First-principles data

## PtGeSe3 (C2/m, no. 12), conduction electrons
r²SCAN + spin-orbit coupling results
remark: The undoped crystal's own electrons and holes change the coefficient by 10 μV/K or more up to 10¹⁸ per cm³ at 900 K, and the second set's often at heavier doping and lower temperature too. Those values hang on the gap, and on giving electrons and holes the same relaxation time. r2SCAN usually makes a gap too narrow. HSE06 gives these bands a gap of 1.34 eV
Seebeck coefficient (1e+18 cm⁻³ doping, 600 K): -464 μV K⁻¹
Seebeck coefficient (1e+19 cm⁻³ doping, 600 K): -270 μV K⁻¹
Seebeck coefficient (1e+20 cm⁻³ doping, 600 K): -112 μV K⁻¹
Seebeck coefficient (1e+21 cm⁻³ doping, 600 K): -77 μV K⁻¹

## C4H18Cl6Hg3N2O2S2 (P-1, no. 2), conduction electrons
r²SCAN + spin-orbit coupling results
Seebeck coefficient (1e+18 cm⁻³ doping, 600 K): -621 μV K⁻¹
Seebeck coefficient (1e+19 cm⁻³ doping, 600 K): -423 μV K⁻¹
Seebeck coefficient (1e+20 cm⁻³ doping, 600 K): -229 μV K⁻¹
Seebeck coefficient (1e+21 cm⁻³ doping, 600 K): -54 μV K⁻¹

## Ba2Cu3P4 (Ibam), electrons
r²SCAN + spin-orbit coupling results
remark: The undoped crystal's own electrons and holes change the coefficient by 10 μV/K or more up to 10²¹ per cm³ at 300 K, up to 10²¹ at 600 K and up to 10²¹ at 900 K, and the second set's often at heavier doping and lower temperature too. Those values, of which some even have their sign reversed, hang on the overlap, and on giving electrons and holes the same relaxation time. r2SCAN can close a real gap. HSE06 gives these bands no gap
Seebeck coefficient (1e+18 cm⁻³ doping, 600 K): 0 μV K⁻¹
Seebeck coefficient (1e+19 cm⁻³ doping, 600 K): 1 μV K⁻¹
Seebeck coefficient (1e+20 cm⁻³ doping, 600 K): 2 μV K⁻¹
Seebeck coefficient (1e+21 cm⁻³ doping, 600 K): 12 μV K⁻¹

## Ba2ZrTiS6 (R-3m, no. 166), positive charge carriers (holes)
HSE06 + spin-orbit coupling results
Seebeck coefficient (1e+18 cm⁻³ doping, 600 K): 594 μV K⁻¹
Seebeck coefficient (1e+19 cm⁻³ doping, 600 K): 412 μV K⁻¹
Seebeck coefficient (1e+20 cm⁻³ doping, 600 K): 240 μV K⁻¹
Seebeck coefficient (1e+21 cm⁻³ doping, 600 K): 120 μV K⁻¹

## Re4Si7 (Cm, no. 8), positive charge carriers (holes)
HSE06 + spin-orbit coupling results
Seebeck coefficient (1e+18 cm⁻³ doping, 600 K): 98 μV K⁻¹
Seebeck coefficient (1e+19 cm⁻³ doping, 600 K): 269 μV K⁻¹
Seebeck coefficient (1e+20 cm⁻³ doping, 600 K): 148 μV K⁻¹
Seebeck coefficient (1e+21 cm⁻³ doping, 600 K): 40 μV K⁻¹

## Sc2S3 (C2/m), electrons
HSE06 + spin-orbit coupling results
Seebeck coefficient (1e+18 cm⁻³ doping, 600 K): -602 μV K⁻¹
Seebeck coefficient (1e+19 cm⁻³ doping, 600 K): -404 μV K⁻¹
Seebeck coefficient (1e+20 cm⁻³ doping, 600 K): -216 μV K⁻¹
Seebeck coefficient (1e+21 cm⁻³ doping, 600 K): -66 μV K⁻¹

## Y3Au3Sb4 (I-43d, no. 220), conduction electrons
HSE06 + spin-orbit coupling results
Seebeck coefficient (1e+18 cm⁻³ doping, 600 K): -535 μV K⁻¹
Seebeck coefficient (1e+19 cm⁻³ doping, 600 K): -342 μV K⁻¹
Seebeck coefficient (1e+20 cm⁻³ doping, 600 K): -181 μV K⁻¹
Seebeck coefficient (1e+21 cm⁻³ doping, 600 K): -57 μV K⁻¹

## Ag4SiO4 (P4_2/n, no. 86), positive charge carriers (holes)
r²SCAN + spin-orbit coupling results
remark: The undoped crystal's own electrons and holes change the coefficient by 10 μV/K or more up to 10¹⁸ per cm³ at 900 K, and the second set's often at heavier doping and lower temperature too. Those values hang on the gap, and on giving electrons and holes the same relaxation time. r2SCAN usually makes a gap too narrow. HSE06 gives these bands a gap of 1.84 eV
Seebeck coefficient (1e+18 cm⁻³ doping, 600 K): 680 μV K⁻¹
Seebeck coefficient (1e+19 cm⁻³ doping, 600 K): 482 μV K⁻¹
Seebeck coefficient (1e+20 cm⁻³ doping, 600 K): 287 μV K⁻¹
Seebeck coefficient (1e+21 cm⁻³ doping, 600 K): 115 μV K⁻¹